Calculated properties

Crystal; Symmetry; Method; Result
tetradymite-type Sb2Te2Se; R-3m; r²SCAN+rVV10; "compliances at 0 K (S11 + S12) 12.0 1/TPa; compliances at 0 K (S13) -6.36 1/TPa; compliances at 0 K (S33) 36.6 1/TPa"
Ga2NiSc; Cmcm; DFT (r2SCAN); "compliances at 0 K (S11) 7.08 1/TPa; compliances at 0 K (S22) 5.91 1/TPa; compliances at 0 K (S33) 8.60 1/TPa; compliances at 0 K (S12) -0.99 1/TPa; compliances at 0 K (S13) -3.92 1/TPa; compliances at 0 K (S23) -1.57 1/TPa"
Al2SrGe2; P-3m1; DFT (r2SCAN); "compliances at 0 K (S11 + S12) 6.58 1/TPa; compliances at 0 K (S13) -1.52 1/TPa; compliances at 0 K (S33) 9.72 1/TPa"